{"formula": "La2RuGa2", "sg": "C2/m", "xc": "DFT-r2SCAN", "ε1 at 633 nm": 0.50, "optical dielectric constant (imaginary part, 633 nm)": 22}